PBE0 run on monoclinic HfO2 (P21/c), vacancy of O next to interstitial H (remark: the atom fills the vacancy) finished: Eb (v_{O}[0] + Hᵢ[+] -> (v_{O}-Hᵢ)[+], energy released on pairing) = 2.89 eV
DFT-r2SCAN run on HZO (HfZrO₄) (Pc, no. 7), magnesium-tungsten pair (Mg_{Hf}–W_{Hf}), an ordered alloy (remark: some electrons of Mg_Hf–W_Hf(-6) may be the host's own; Mg_Hf–W_Hf(-6) may not be converged; some electrons of W_Hf(-4) may be the host's own) finished: Eb (Mg_{Hf}[2−] + W_{Hf}[4−] -> (Mg_{Hf}-W_{Hf})[6−], energy released on pairing) = -0.88 eV